Calculated properties

Formula & Symmetry & Method & Computed onset above band gap [eV] & Onset of direct absorption at 10 per μm [eV] & Direct absorption at 589 nm [per μm] & Efficiency of an ideal solar cell 0.5 μm thick by direct absorption [%] \\
\hline
BiInLa$_{2}$O$_{7}$ & Imma & r²SCAN shifted to the HSE06 gap & 0.55 & 3.33 & 0.00 & 7.0 \\
ClCuIn$_{2}$S$_{3}$ & R$\bar{3}$m & r²SCAN shifted to the HSE06 gap & 0.13 & 2.88 & 1.6 & 25.1 \\
As$_{2}$Bi$_{4}$S$_{3}$ & P$\bar{3}$m1 & r²SCAN shifted to the HSE06 gap + spin-orbit coupling & 0.22 & 0.82 & 85 & 0.5 \\
Rb3Ca2CuCl9 & C2/m & r²SCAN+rVV10 shifted to the HSE06 gap & 0.98 & 3.89 & 0.00 & 1.7 \\
CeBr2Cl2 & P2/c & r²SCAN+rVV10 shifted to the HSE06 gap & 0.07 & 2.37 & 0.00 & 17.2 \\
TlCaMnBr6 & P-3 & r²SCAN+U+rVV10 shifted to the HSE06 gap & 0.09 & 1.11 & 6.5 & 29.0 \\
ClEuHO & P6$_{3}$mc & r²SCAN shifted to the HSE06 gap & 0.68 & 3.37 & 0.00 & 4.3 \\
NpSeF & P-6m2 & r²SCAN shifted to the HSE06 gap & 0.02 & 2.81 & 7.8 & 32.1 \\